DFT results

| crystal | symmetry | theory | phonon free energy F$_{ph}$(50 K) [meV/atom] | phonon free energy F$_{ph}$(100 K) [meV/atom] | phonon free energy F$_{ph}$(200 K) [meV/atom] | phonon free energy F$_{ph}$(298 K) [meV/atom] | phonon free energy F$_{ph}$(600 K) [meV/atom] | phonon free energy F$_{ph}$(1000 K) [meV/atom] |
|---|---|---|---|---|---|---|---|---|
| SrGaAlTe4 | P4/nbm | r²SCAN+rVV10 | 23 | 16 | -10 | -48 | -209 | -481 |
| YCo3O6 | C2/m | r²SCAN+U | 81 | 80 | 75 | 64 | -3 | -146 |
| PbB2O3F2 | P31m | r2SCAN | 98 | 96 | 88 | 74 | 2 | -144 |
| In$_{2}$Ag$_{2}$TeS$_{3}$ | C2, no. 5 | r²SCAN+rVV10 | 27 | 20 | -6 | -43 | -199 | -466 |
| NaLa$_{2}$C$_{3}$O$_{9}$F | P$\bar{6}$m2, no. 187 | r2SCAN | 95 | 94 | 84 | 67 | -16 | -176 |
| xenotime yttrium orthophosphate | - | r2SCAN | 90 | 89 | 83 | 70 | -1 | -147 |
| ThAc$_{3}$Cs$_{3}$Se$_{8}$ | R$\bar{3}$m, no. 166 | r²SCAN+rVV10 | 17 | 8 | -23 | -66 | -242 | -536 |
| lanthanum pentaborate | P2$_{1}$/c, no. 14 | r2SCAN | 121 | 120 | 115 | 105 | 49 | -71 |
| Al2BiAs | I-42d, No. 122 | r²SCAN+rVV10 | 37 | 33 | 14 | -15 | -144 | -374 |
| Na2Pd3O4 | Immm | r2SCAN | 58 | 57 | 47 | 29 | -64 | -244 |
| SmOCl | P4/nmm | r2SCAN | 45 | 42 | 27 | 3 | -111 | -320 |
| V4Zn5 | I4/mmm | r2SCAN | 33 | 31 | 14 | -13 | -139 | -365 |